Computed values

DFT (PBE) predicts that paraelectric hexagonal GaYO3 has a volume of the unit cell of 127.2 Å³ and a number of atoms in the cell of 10. DFT (r2SCAN) gives Heusler MnRh2Ge a volume of the unit cell (16 atoms) of 220.0 Å³ and a volume per atom of 13.75 Å³. PET-MAD-S 1.6+D3(BJ) (machine-learned potential) gives NaGeSb in P3m1 a volume of the unit cell of 79.94 Å³ and a number of formula units Z of 1. DFT (PBE) predicts that TlCsCl2 in P-3m1 has a volume of the unit cell (4 atoms) of 156.9 Å³ and a volume per atom of 39.22 Å³. r2SCAN+rVV10 gives HgGa4As4Se in R3m a volume of the unit cell (hexagonal axes, 30 atoms) of 707.1 Å³. MACE-MPA-0 (machine-learned potential) predicts that Mn3B4 in Immm has a volume of the unit cell (Z = 2) of 105.5 Å³. PET-OMat-S+D3(BJ) (machine-learned potential) predicts that Cd2AsI in P3m1 has a volume of the unit cell (Z = 1) of 133.0 Å³. DFT (PBE) gives Lu2RhZn in Fm-3m a volume of the unit cell of 320.6 Å³ and a number of formula units Z of 4. DFT (r2SCAN) gives NaCl-type strontium oxide a volume of the unit cell (8 atoms) of 138.1 Å³ and a volume per atom of 17.27 Å³. DFT (PBEsol) predicts that magnesium metagermanate in C2/m has a volume of the unit cell of 202.8 Å³ and a number of atoms in the cell of 20. r2SCAN+D3(BJ) predicts that Se in P3221 has a volume of the unit cell of 256.4 Å³, a number of atoms in the cell of 9 and a volume per atom of 28.49 Å³. DFT (PBE) gives ErFe6Co6B6 in R-3m a volume of the unit cell (hexagonal axes) of 566.0 Å³, a number of formula units Z of 3 and a volume per atom of 9.930 Å³. r2SCAN+rVV10 gives BeHgO2 in P-1 a volume of the unit cell of 406.7 Å³, a number of formula units Z of 8 and a volume per atom of 12.71 Å³. DFT (r2SCAN) predicts that InRbO2 in R-3m has a volume of the unit cell (hexagonal axes, 12 atoms) of 186.1 Å³. PBE+U predicts that Gd2AuAs3 in Pnma has a volume of the unit cell (Z = 4) of 553.2 Å³. EAM (force field) gives Ti3Ta2Al11 in P4mm a volume of the unit cell of 271.0 Å³ and a number of formula units Z of 1. EAM (force field) predicts that W2Ta in I4/mmm has a volume of the unit cell of 98.65 Å³ and a number of atoms in the cell of 6. DFT (r2SCAN) predicts that Pt3IrSr4P4 in R3 has a volume of the unit cell (hexagonal axes) of 780.8 Å³ and a number of atoms in the cell of 36. hybrid DFT (HSE06) predicts that B11 AgZr has a volume of the unit cell (4 atoms) of 80.16 Å³ and a volume per atom of 20.04 Å³. r2SCAN+rVV10 predicts that Er3Pr2Se6 in C2/m has a volume of the unit cell (22 atoms) of 581.7 Å³. HSEsol gives Au4AgI4Cl in I212121 a volume of the unit cell (Z = 4) of 1477 Å³. vdW-DF-cx gives GaY in Cmcm a volume of the unit cell (Z = 4) of 186.3 Å³. DFT (r2SCAN) predicts that L21 AlCo2Fe has a volume of the unit cell (Z = 4) of 180.9 Å³ and a volume per atom of 11.31 Å³. DFT (PBEsol) predicts that Zn2CuAl2Te6 in P1 has a volume of the unit cell of 313.9 Å³ and a number of formula units Z of 1.